DFT results

crystal; symmetry; method; result
Cs6CdTl6Pb6; R-3; DFT-r2SCAN; "volume of the unit cell (hexagonal axes) 2433 Å³; number of formula units Z 3"
Cd2Zn2SeTe3; R3m; PBEsol0+SOC; "unit-cell volume (hexagonal axes, 24 atoms) 704.6 Å³; volume per atom 29.36 Å³"
Eu(OCN)2; Fdd2; DFT-r2SCAN; unit-cell volume (Z = 8) 799.7 Å³
VMoCu2Al2; P4mm; PET-MAD-S 1.6 (machine-learned potential); conventional cell volume (6 atoms) 81.84 Å³